Calculated properties

* BaAgSb (I41md, no. 109): r2SCAN+rVV10 shifted to the HSE06 gap calculated absorption onset relative to the band gap 0.32 eV, direct absorption onset at α = 10 μm⁻¹ 1.61 eV, direct absorption coefficient at 589 nm 40 per μm, ideal PCE at 0.5 μm absorber thickness (direct transitions only) 18.4 %
* TlCa4Ti2Ta3O16 (P21/c, no. 14): DFT (r2SCAN) weighted surface energy γ̄ (Wulff shape) 0.43 J/m2, relative area of the most exposed facet family in the Wulff construction 75 %, flatness of the equilibrium crystal shape 5.62, sphericity of the Wulff shape 0.56, formation energy at a particle size of 5 nm -3.120 eV atom⁻¹